First-principles data

Q: What does r²SCAN give for LaZnAsO [#166]?
A: The electron effective mass in the ab plane is 0.27 m_0 and the effective electron mass in the c direction is 2.3 m_0.

Q: What does r²SCAN give for La₂MnPt₉ [#123]?
A: The electric field gradient (EFG) V_zz at lanthanum nuclei is -1.86 ×10²¹ V/m², the quadrupole asymmetry parameter for lanthanum is 0.00, the La NQCC (absolute value) is 9.24 MHz and the frequency of the uppermost La NQR line is 1.98 MHz.